Calculated properties

crystal & space group & method & remark & result \\
\hline
PmN & #225 & DFT-r2SCAN & 4f moments left out & net moment 0.00 μB/formula unit \\
Be4ThN4 & #131 & DFT-r2SCAN & - & net moment 0.00 μB per formula unit \\
RuCo2GeSi2 & #99 & DFT-r2SCAN & another spin order may be lower & net moment per formula unit 1.80 μB \\
Cu4Sn3 & R-3m & DFT-r2SCAN & - & net magnetic moment 0.00 μB/formula unit \\
Ti4WO11 & #11 & r2SCAN+rVV10 & - & net magnetic moment 0.00 μB per formula unit \\
Fe3TlO4 & #87 & DFT-r2SCAN & - & magnetic moment 0.00 μB per formula unit \\
Ba2PN3 & Cmcm & DFT-r2SCAN & - & magnetic moment per formula unit 0.00 μB \\
As2TeSe2 & #11 & optB86b-vdW & - & total magnetic moment 0.00 μB/formula unit \\